First-principles data

| compound | symmetry | case | lab value | theory | remark | result |
|---|---|---|---|---|---|---|
| Al2CoMn | P4/mmm, tetragonal | - | - | r²SCAN | - | CIE L* 76; a* (CIELAB colour) -1; CIE b* 3; CIELAB chroma 3 |
| zinc-blende indium phosphide | F-43m, cubic | O dopant on a P site complexed with a P vacancy | - | HSE | the host may rearrange around O_P–v_P(0) | spin magnetic moment in the 0 charge state 0 μB |
| Zn4AuAg3 | I4/mmm, tetragonal | - | - | r²SCAN | - | volume-specific absorption cross-section σ_abs/V of a small sphere in H₂O (400–700 nm) 22 μm²/μm³; volume-specific absorption cross-section σ_abs/V of a small sphere in H₂O (700–1350 nm) 1.0 μm²/μm³ |
| (100)-oriented CuKFCl2 surface | I4/mcm, tetragonal | 13.9 Å film | - | GGA-PBEsol | - | D(E) averaged from about 0.2 eV below to about 0.2 eV above E_F 0.227 states/eV per atom |
| SnPt9Ti2 | P4/mmm, tetragonal | recoil-free γ-ray resonance absorption by tin-119 | - | r²SCAN | - | tin isomer shift referenced to SnO2 or CaSnO3 1.42 mm/s; quadrupolar splitting for Sn -0.34 mm/s; V_zz(Sn) 4.10 ×10²¹ V/m²; EFG asymmetry parameter η at the Sn site 0.00 |
| AgPdTi6 | Pm-3, cubic | - | - | EAM (force field) | - | lowest ω_opt(Γ) (< 0 if imaginary) 74.76 1/cm |
| ZrGaSe | I4/mmm, tetragonal | - | - | r²SCAN | - | V_zz(Ga) -9.94 ×10²¹ V/m²; EFG asymmetry parameter η at the Ga site 0.96; magnitude of e²qQ/h at the Ga site 41.1 MHz; highest ν_NQR(Ga) 23.5 MHz; V_zz(Zr) 0.66 ×10²¹ V/m²; EFG asymmetry parameter η at the Zr site 0.00 |
| (001)-oriented VZnO3 surface | Pnma, orthorhombic | 5.0 Å film | - | HSEsol | doubtful: this k-mesh is coarse for a metal | surface ionization potential (IP) 6.40 eV |
| Pt5Mg4Y | P4/mmm, tetragonal | - | - | r²SCAN | - | electronic density of states at the Fermi level N(E_F) 0.26 per eV per atom |
| Mn3ScP3 | P-31m, trigonal | - | - | r2SCAN+rVV10 | - | maximum local magnetic moment 3.68 μB; net magnetization 0.00 T; min(E_non-FM) − E_FM -296 meV per magnetic atom |
| InMgCa2 | Cmcm, orthorhombic | - | - | r²SCAN | - | resistivity × MFP, worst axis 33.5 ×10⁻¹⁶ Ω m² |
| Ca2TeSe | R-3m | - | - | HSE | - | calculated bandgap energy 2.31 eV |
| cubic yttrium oxide | - | Si dopant on an Y site complexed with a Zr dopant on an Y site | - | HSE | - | spin magnetic moment in the +3 charge state 1 μB; spin magnetic moment in the +2 charge state 0 μB; spin magnetic moment in the 0 charge state 0 μB; spin magnetic moment in the -1 charge state 1 μB; spin magnetic moment in the -2 charge state 0 μB |
| ordered SrAu2In0.5Ga1.5 | P-4m2, tetragonal | neutral Ga vacancy (4-fold site), 30-atom cell, from the pure elements | - | PET-MAD-S 1.6 (machine-learned potential) | - | E_f 0.98 eV |
| cation-ordered rock-salt Li3NbO4 (100) covered by cubic BaMoO3 (100) | - | - | - | r2SCAN+rVV10 with HSE06 band edges | this method failed a lab check: a barrier's change between two metals on one substrate | Schottky barrier to the conduction band 1.67 eV; Schottky barrier to the valence band 3.82 eV |
| GaBP2 | R3m | - | - | GGA-PBEsol | without LO-TO splitting | highest-frequency Γ mode without LO–TO splitting 723 1/cm |
| Sr6Se5S | C2/m | at 300 K | - | r2SCAN+rVV10 | - | ω at 50% κ_ph accumulation 62 1/cm; ω at 90% κ_ph accumulation 113 1/cm |
| V4W5Mo2 | C2/m | - | - | r²SCAN | - | ε″ (interband, 3 eV) 21; ε″ (interband, 5 eV) 20 |
| InAuAg4 | Cmmm, orthorhombic | - | - | r²SCAN | - | K_0 103 GPa |
| ScMgNiRh | F-43m | - | - | r²SCAN | - | ε″ (interband, 0.5 eV) 79; ε″ (interband, 0.75 eV) 46; ε″ (interband, 1 eV) 40; ε″ (interband, 1.25 eV) 25; ε″ (interband, 1.5 eV) 15; ε″ (interband, 2 eV) 11 |
| Ag7SbTe6 | R3 | - | - | r2SCAN+rVV10 | - | DOS-weighted average of E − E_F over occupied Te 5s states -11.20 eV; 5p orbital population per Te atom (occupied states) 4.5; DOS-weighted average of E − E_F over occupied Te 5p states -2.66 eV |
| Ni2CoSc2 | Immm, orthorhombic | - | - | r²SCAN | - | 3d orbital population per Sc atom (occupied states) 1.9; DOS-weighted average of E − E_F over occupied Sc 3d states -2.18 eV; 3d orbital population per Co atom (occupied states) 7.7; DOS-weighted average of E − E_F over occupied Co 3d states -2.66 eV; 3d orbital population per Ni atom (occupied states) 8.8; DOS-weighted average of E − E_F over occupied Ni 3d states -2.40 eV |
| rhombohedral CsGeCl3 | R3m | - | CsGeCl3 (hexagonal): density 3.15 g/cm³ (298 K) | r2SCAN+rVV10 | - | energy above the convex hull 0.0 meV per atom; cohesive energy (E_coh) 3.35 eV atom⁻¹; mass per unit volume 3.37 g/cm^3 |
| Pd7SnP2Te2 | I4/mmm | - | - | r²SCAN | - | average Pd Bader charge -0.17 e; average Sn Bader charge 0.79 e; average P Bader charge 0.07 e; average Te Bader charge 0.11 e |
| ordered LaNi2In0.5Ga0.5 | P-3m1, trigonal | - | - | r²SCAN | - | nearest-neighbour Ni–Ga distance 2.52 Å; nearest-neighbour Ni–In distance 2.54 Å; nearest-neighbour La–Ni distance 2.71 Å |
| Ta2Zn3Al3 | Pmmm | - | - | r²SCAN | - | unscreened free-electron (Drude) plasma energy 5.32 eV; minimum Drude plasma frequency over polarization directions 5.23 eV; position of the lowest plasmon resonance 17.14 eV; solar-weighted absorptance of an optically thick sample 46 %; T_vis of a 10 nm film 27 %; spectral width of the indefinite-permittivity range 0.00 eV |
| YSc2CBi | P4/mmm, tetragonal | - | - | r²SCAN | - | yttrium 4d density of states at the Fermi energy per eV per yttrium atom 0.79; scandium 3d density of states at the Fermi energy per eV per scandium atom 1.03; carbon 2p density of states at the Fermi energy per eV per carbon atom 0.091; bismuth 6s density of states at the Fermi energy per eV per bismuth atom 0.031; bismuth 6p density of states at the Fermi energy per eV per bismuth atom 0.078 |
| InBi3Te6 | R3m, rhombohedral | Bi vacancy, site 3a at 0 0 0.1, in the growth that favours it most | - | r2SCAN+rVV10 with HSE06 band edges | further charges may be stable | formation energy for E_F in the middle of the band gap 1.15 eV |
| NiMn3Lu2Ge4 | C222, orthorhombic | - | - | MACE-MPA-0 (machine-learned potential) | - | lowest ω_opt(Γ) (< 0 if imaginary) 62.66 1/cm |
| Mn2RaSb2 | P-3m1, trigonal | - | - | r²SCAN | - | magnetic moment per atom 0.00 μB per atom |
| Au6RhTi2 | C2/m, monoclinic | - | - | r²SCAN | - | V_zz(Ti) 0.35 ×10²¹ V/m²; EFG asymmetry parameter η at the Ti site 0.91; magnitude of e²qQ/h at the Ti site 2.08 MHz; highest ν_NQR(Ti) 0.405 MHz; V_zz(Rh) -8.48 ×10²¹ V/m²; EFG asymmetry parameter η at the Rh site 0.42 |
| TaW5Rh2 | P-4m2 | - | - | r²SCAN | - | volume 15.7 Å³ per atom |